| Formula | Symmetry | Case | Functional | Result |
|---|---|---|---|---|
| silicon-doped AlSb with a dopant concentration of 10^18.5 cm⁻³, grown at 525 °C with anion share 0.7 and a hydrogen partial pressure of 10^−2.5 bar | - | - | r2SCAN | log10 of the hole concentration in cm⁻³ 18.34; log10 of the number of compensating elementary charges per cm³ 17.7; solid solubility as log10(atoms/cm³) 17.84; supersaturation Δμ 0.179 eV |
| Y5CAs3 | R3m | no spin | r2SCAN meta-GGA | volumetric mass density 5.15 g cm⁻³; E_coh per atom 5.33 eV atom⁻¹; density of states at the Fermi level 0.391 per eV per atom |